| Formula | Space group | Theory | Remark | Result |
|---|---|---|---|---|
| MgZnNa$_{4}$Si$_{2}$Se$_{8}$ | Amm2 | DFT-PBEsol | - | volume of the conventional unit cell 849.3 Å³; number of formula units Z 2 |
| TiV$_{4}$Pt$_{5}$ | P4/mmm | DFT (r2SCAN) | - | volume of the conventional unit cell (Z = 1) 142.3 Å³; volume per atom 14.23 Å³ |
| PdFe$_{2}$ | Immm | PET-OMat-S (machine-learned potential) | doubtful: it relaxed to a cell whose proportions differ from the given one's by over 8% | volume of the conventional unit cell 80.02 Å³; number of formula units Z 2 |
| Ba$_{2}$CaMoO$_{6}$ | C2/m | DFT (r2SCAN) | - | volume of the conventional unit cell (20 atoms) 296.4 Å³; volume per atom 14.82 Å³ |
| FrAuBr4 | P21/c | r²SCAN+rVV10 | - | volume of the conventional unit cell 437.5 Å³; number of atoms in the cell 12; volume per atom 36.46 Å³ |
| Na2TiBr6 | R-3 | r²SCAN+rVV10 | - | volume of the conventional unit cell (hexagonal axes) 761.7 Å³; number of atoms in the cell 27; volume per atom 28.21 Å³ |
| RuAl$_{6}$ | Cmcm | DFT (r2SCAN) | - | volume of the conventional unit cell (Z = 4) 434.3 Å³ |
| SrBiI | Imm2 | r²SCAN+rVV10 | - | volume of the conventional unit cell (Z = 4) 424.3 Å³ |
| Si3C4 | C2/m | PET-OMAD-S (machine-learned potential) | - | volume of the conventional unit cell 277.6 Å³; number of formula units Z 4; volume per atom 9.914 Å³ |
| KSeO$_{2}$F | P2$_{1}$/m | hybrid DFT (HSE06) | - | volume of the conventional unit cell (10 atoms) 194.2 Å³ |
| CuZnSn$_{2}$O$_{6}$ | R3 | SevenNet-0 (machine-learned potential) | - | volume of the conventional unit cell (hexagonal axes, Z = 3) 353.7 Å³ |
| MnCoPt$_{6}$ | P4mm | MACE-MPA-0 (machine-learned potential) | - | volume of the conventional unit cell (Z = 1) 119.8 Å³; volume per atom 14.98 Å³ |
| Yb3B5O12 | Pmna | hybrid DFT (HSE06) | - | volume of the conventional unit cell (80 atoms) 728.8 Å³ |
| YPt$_{2}$Ni | P4/mmm | DFT-PBEsol | - | volume of the conventional unit cell (4 atoms) 63.36 Å³ |
| Mg$_{2}$NbPb | C2/m | DFT-PBEsol | - | volume of the conventional unit cell (8 atoms) 160.2 Å³ |
| BaAu2SnSeO3 | P1 | DFT-PBEsol | - | volume of the conventional unit cell 166.5 Å³; number of atoms in the cell 8; volume per atom 20.81 Å³ |
| TaNb$_{2}$Mo$_{8}$ | C2/m | hybrid DFT (HSE06) | - | volume of the conventional unit cell (22 atoms) 351.9 Å³ |
| Nb$_{2}$Mn | I4/mmm | MACE-MPA-0 (machine-learned potential) | - | volume of the conventional unit cell 93.77 Å³; number of formula units Z 2; volume per atom 15.63 Å³ |
| Ta$_{2}$O$_{5}$ | I4/mmm | DFT-PBEsol | - | volume of the conventional unit cell (Z = 2) 263.2 Å³; volume per atom 18.80 Å³ |
| FeCo$_{2}$In$_{2}$Ga$_{2}$ | Fmmm | SevenNet-l3i5 (machine-learned potential) | - | volume of the conventional unit cell 432.7 Å³; number of atoms in the cell 28 |
| BaMgSn$_{2}$Se$_{6}$ | P2$_{1}$/c | DFT (r2SCAN) | - | volume of the conventional unit cell (Z = 8) 2193 Å³ |
| PdAg3Cu2Sn2 | Pm | DFT-PBE | - | volume of the conventional unit cell (Z = 1) 138.7 Å³ |
| ordered Ga$_{0.5}$Al$_{0.5}$N | P3m1 | revPBE | - | volume of the conventional unit cell 139.3 Å³; number of atoms in the cell 12 |
| Cs$_{2}$K$_{3}$Ti$_{2}$F$_{13}$ | Cm | DFT (r2SCAN) | - | volume of the conventional unit cell 777.6 Å³; number of formula units Z 2; volume per atom 19.44 Å³ |